Compound  Space group  Functional  Remark  Magnetic moment [μB per formula unit]
YCoSi  P4/nmm  revTPSS  -  0.12
ScGa3O3N2  P63/mmc  HSE06 hybrid DFT  -  0.00
Ru2FeSn  Fm-3m  r2SCAN meta-GGA  -  4.35
Ba2TaN3  C2/c  HSE06+D3  -  0.00
delafossite CuInO2  -  r²SCAN+rVV10  -  0.00
La2Se3  Pnma  HSE06 hybrid DFT  -  0.00
CoNiCu3Al5  P4mm  DFT (PBEsol)  another spin order may be lower  0.55
arsenopyrite-type RuSbTe  -  r2SCAN meta-GGA  -  0.00